First-principles data

We ran r2SCANh on Ta2VO6 [P42/mnm] (+3% biaxial strain in the (001) plane) (remark: not the ground state) and found that its calculated band gap is 1.3 eV.
When Ba$_3$TeS$_2$ [Immm] is calculated with HSE06, the calculated band gap is 2.5 eV.
We ran r2SCANh on PbIn$_{26}$N$_{27}$ [F$\bar{4}$3m] and found that its calculated band gap is 0.0 eV.
We ran HSE06 on Cu2MnSiSe4 [I-42m] and found that its calculated band gap is 2.0 eV.